Computed values

Crystal & Space group & Theory & Result \\
\hline
Nd2CuO4 & I4/mmm & PBEsol & unit cell volume 178.4 Å³; number of formula units Z 2 \\
Hf$_{2}$N$_{5}$Nb$_{2}$Ti & Immm, no. 71 & MACE-MPA-0 (machine-learned potential) & conventional cell volume (20 atoms) 220.6 Å³ \\
MnNb2S4 & Pnnm & r2SCAN+rVV10 & unit cell volume (Z = 2) 245.4 Å³ \\
ZnWO4 & P2/c & HSE06 & cell volume 132.5 Å³; number of formula units Z 2 \\